Computed values

Sn$_{5}$Al$_{2}$Ba$_{2}$ in P4/mmm, #123 by DFT-r2SCAN → interband ε2 (0.5 eV) 88, interband ε2 (0.75 eV) 58, interband ε2 (1 eV) 45, interband ε2 (1.25 eV) 38, interband ε2 (1.5 eV) 34, interband ε2 (2 eV) 21